When K2PbTeCl2 (I4/mmm, No. 139) is calculated with r2SCAN+rVV10, the volume of the unit cell is 389.6 Å³ and the number of formula units Z is 2.
We ran r²SCAN on Na2GeTeO6 (Fm-3m, No. 225) and found that its unit-cell volume is 427.2 Å³, its number of atoms in the cell is 40 and its volume per atom is 10.68 Å³.